DFT results

compound & symmetry & method & remark & B/G ratio & compressional wave velocity [km/s] & transverse elastic wave velocity vt [km/s] & average elastic wave velocity vm [km/s] & Debye temperature TD [K] & glass limit of κ_lat [W m-1 K-1] \\
\hline
CrNi12Al3 & P4/mmm & DFT-r2SCAN & metallic, and in good metals electrons carry most of the heat & 1.96 & 6.53 & 3.60 & 4.01 & 537 & 1.5 \\
ZrTiPd2 & P21/m & DFT-r2SCAN & metallic, and in good metals electrons carry most of the heat & 3.40 & 4.86 & 2.23 & 2.51 & 291 & 0.78 \\
Ba6Rh2Pt & P-31m & DFT-r2SCAN & metallic, and in good metals electrons carry most of the heat & 2.50 & 2.59 & 1.32 & 1.48 & 128 & 0.24 \\
NiP4O12 & C2/c & r2SCAN+U & - & 1.45 & 5.08 & 3.05 & 3.37 & 432 & 1.2 \\
Sc6As3TeS2 & C2/m & DFT-r2SCAN & metallic, and in good metals electrons carry most of the heat & 1.48 & 5.98 & 3.57 & 3.95 & 430 & 0.98 \\
ordered RuAs1.5P0.5 & Pm & DFT-r2SCAN & - & 1.36 & 6.59 & 4.02 & 4.44 & 521 & 1.3 \\
Cu3GeO2(PO4)2 & P21/m & DFT-r2SCAN & - & 1.96 & 5.99 & 3.30 & 3.68 & 489 & 1.4 \\
Pd3(AsO4)2 & P-1 & DFT-r2SCAN & - & 1.81 & 3.93 & 2.22 & 2.46 & 303 & 0.79 \\
Ti3CSe3 & P21/m & DFT-r2SCAN & metallic, and in good metals electrons carry most of the heat & 1.21 & 4.99 & 3.12 & 3.44 & 398 & 0.94 \\
Cu2CdSiS4 & I-42m & DFT-r2SCAN & - & 2.62 & 5.35 & 2.69 & 3.02 & 336 & 0.84 \\
Mn4CoNi3Ge4 & Pm & DFT-r2SCAN & metallic, and in good metals electrons carry most of the heat & 2.18 & 4.95 & 2.64 & 2.95 & 371 & 1.0 \\
CaPd4ZnSn2 & R-3m & DFT-r2SCAN & metallic, and in good metals electrons carry most of the heat & 2.65 & 3.60 & 1.81 & 2.02 & 229 & 0.58 \\
LiVO2(IO3)2 & P21/c & DFT-r2SCAN & - & 1.36 & 4.38 & 2.67 & 2.95 & 373 & 0.98 \\
HfAuZn11 & C2/m & DFT-r2SCAN & metallic, and in good metals electrons carry most of the heat & 1.97 & 4.50 & 2.47 & 2.76 & 334 & 0.87 \\
Sr4Zn2In & R-3m & DFT-r2SCAN & metallic, and in good metals electrons carry most of the heat & 1.60 & 3.09 & 1.80 & 2.00 & 182 & 0.35 \\
CaBi2HfO6 & R3 & DFT-r2SCAN & - & 3.16 & 3.51 & 1.65 & 1.86 & 225 & 0.62 \\